{"formula": "YAlC", "sg": "Cmcm", "xc": "DFT (PBEsol)", "magnetic moment per formula unit [μB]": 0.00}
{"formula": "CrNbZn4", "sg": "F-43m", "xc": "DFT (PBEsol)", "remark": "another spin order may be lower", "magnetic moment per formula unit [μB]": 0.97}
{"formula": "m-Nb12O29", "xc": "r2SCANh", "remark": "the magnetic order is undecided", "magnetic moment per formula unit [μB]": 1.67}
{"formula": "RbAg2ReBr8", "sg": "P-1", "xc": "r2SCAN+rVV10", "magnetic moment per formula unit [μB]": 0.00}